Calculated properties

formula  space group  system  theory  a-axis lattice thermal conductivity [W m-1 K-1]  b-axis lattice thermal conductivity [W m-1 K-1]  lattice thermal conductivity along the c axis [W m-1 K-1]
Mg2Si2AsP3  C2  at 300 K  r²SCAN  19  18  21